| Formula | Symmetry | System | Method | Remark | Result |
|---|---|---|---|---|---|
| SrW2O6 | C2/m, No. 12 | - | GGA-PBEsol | - | heat of formation -2.44 eV per atom |
| CuGa2O(SeO3)3 | Pmna | - | r²SCAN+U | - | site-averaged Cu spin moment (incl. induced contributions) 1 μB |
| Rh2SeSBr2 | Cm, No. 8 | - | r²SCAN+rVV10 | - | ⟨V_Bader⟩(Rh) 15.2 Å^3; ⟨V_Bader⟩(Se) 24.1 Å^3; ⟨V_Bader⟩(S) 22.5 Å^3; ⟨V_Bader⟩(Br) 27.2 Å^3 |
| KPaV2O8 | P-3m1 | - | r2SCAN meta-GGA | - | mn* parallel to the (001) plane 1.5 mₑ; c-axis electron effective mass 13 mₑ |
| ordered Hf0.5Zr0.5Si2 | Amm2, No. 38 | - | r2SCAN meta-GGA | - | ħω_p (intraband, unscreened) 3.81 eV; minimum Drude plasma frequency over polarization directions 2.64 eV; energy of the lowest plasmon mode 18.57 eV; solar absorptance αs (opaque) 46 %; daylight transmission at 10 nm thickness 18 %; hyperbolic window width 0.00 eV |
| Cu6AlGaPtO8 | F-43m | - | HSE06 hybrid DFT | doubtful: it includes the strain energy of another functional's geometry | heat of formation -0.89 eV per atom |
| K6Na3GaSb4 | P63/mmc, No. 194 | antisite gallium on the sodium sublattice (Ga_Na) | r²SCAN+rVV10 with HSE06 band edges | further charges may be stable | zero-phonon transition energy for electron capture by the q = +1 defect 0.75 eV; lattice reorganization energy λ (e⁻ capture, initial q = +1) 0.38 eV; mean energy of the phonons coupled to electron capture by a center of charge +1 13 meV; lower limit on the Huang–Rhys factor for electron capture by a center of charge +1 29.2; classical NMP barrier (e⁻ capture, initial charge state +1) 0.09 eV; photoluminescence peak energy for radiative recombination of a conduction-band electron with the defect in charge state +1 0.37 eV |
| pyrochlore La2Zr2O7(110)/antiperovskite Sr3BiN(110) heterointerface | - | - | r²SCAN+rVV10 with HSE06 band edges | - | valence-band offset (La2Zr2O7 minus Sr3BiN) -4.11 eV; conduction-band offset (La2Zr2O7 minus Sr3BiN) 0.71 eV |